DFT results

cubic HgIn4Te3 (space group P-43m); HSEsol; volume of the conventional unit cell 295.2 Å³; number of atoms in the cell 8
rhombohedral calcium cyanamide (CaCN2) (space group R-3m); DFT-PBEsol; unit cell volume (hexagonal axes) 171.7 Å³; number of formula units Z 3
tetragonal Cs4VS4 (space group P42/nmc); r2SCAN+rVV10; unit cell volume 645.1 Å³; number of atoms in the cell 18
L12 Pd3Sn; DFT-PBE; unit cell volume (4 atoms) 65.88 Å³; volume per atom 16.47 Å³
tetragonal HoAgF4 (space group I41/amd); DFT-r2SCAN; unit cell volume 334.3 Å³; number of formula units Z 4
SrAu2Al3 (space group P6/mmm); optB88-vdW; unit cell volume 122.2 Å³; number of atoms in the cell 6
monoclinic InGa3AlAs2Sb3 (space group Cm); MACE-MPA-0+D3(BJ) (machine-learned potential); cell volume (20 atoms) 544.3 Å³
orthorhombic titanium(III) oxychloride (TiOCl) (space group Pmmn); vdW-DF-cx; conventional cell volume (Z = 2) 97.56 Å³; volume per atom 16.26 Å³